{"compound": "Sc2SbAsO8", "space_group": "P-1", "method": "AM05", "remark": "doubtful: it includes the strain energy of another functional's geometry", "formation energy referenced to the P21/c phases of ScSbO4 and ScAsO4 [meV atom⁻¹]": 6.722}
{"compound": "La4RuPt", "space_group": "C2/c", "method": "r²SCAN", "unscreened free-carrier plasma energy ħω_p [eV]": 2.13, "minimum principal-axis bare plasma energy ħω_p,min [eV]": 2.07, "energy of the lowest plasmon mode [eV]": 10.86, "α_s (opaque sample) [%]": 47, "fraction of daylight transmitted by a 10-nm-thick film [%]": 30, "hyperbolic window width [eV]": 0.00}
{"compound": "Cs2YCd3F12", "space_group": "R-3m", "method": "r²SCAN", "EFG tensor eigenvalue V_zz for Cs [×10²¹ V/m²]": 0.54, "Cs quadrupolar asymmetry parameter η_Q": 0.00, "magnitude of the Cs quadrupole coupling constant [MHz]": 0.045, "frequency of the uppermost Cs NQR line [MHz]": 0.010, "EFG tensor eigenvalue V_zz for Y [×10²¹ V/m²]": 4.42, "Y quadrupolar asymmetry parameter η_Q": 0.00}
{"compound": "CaRhZn4", "space_group": "F-43m", "method": "r²SCAN", "formation enthalpy [eV/atom]": -0.32}
{"compound": "cubic ScH3", "method": "r²SCAN", "imaginary part of the dielectric constant due to interband transitions at 0.5 eV": 69, "imaginary part of the dielectric constant due to interband transitions at 0.75 eV": 46, "imaginary part of the dielectric constant due to interband transitions at 1 eV": 35, "imaginary part of the dielectric constant due to interband transitions at 1.25 eV": 26, "imaginary part of the dielectric constant due to interband transitions at 1.5 eV": 19, "imaginary part of the dielectric constant due to interband transitions at 2 eV": 16}
{"compound": "Sn–Zn–O glass (25.4 at.% Sn, 11.9 at.% Zn and 62.7 at.% O)", "method": "r²SCAN", "remark": "a learned potential made the glass", "low-frequency dielectric constant": 13.567}
{"compound": "VCoPt2", "space_group": "P4/mmm", "method": "r²SCAN", "magnitude of the V spin magnetic moment with spin-orbit coupling [Bohr magnetons]": 1.83, "magnitude of the Co spin magnetic moment with spin-orbit coupling [Bohr magnetons]": 1.79, "total spin magnetization with SOC [μB per formula unit]": 0.10}
{"compound": "HfZr2Pt4Sb4", "space_group": "I-42m", "system": "at T = 600 K", "method": "r²SCAN", "cubic anharmonic force as a percentage of the harmonic force at classical thermal displacements": 20, "percentage of the inverse lifetime of heat-carrying phonons due to four-phonon collisions": 6, "tunnelling contribution as a percentage of thermal conductivity": 4}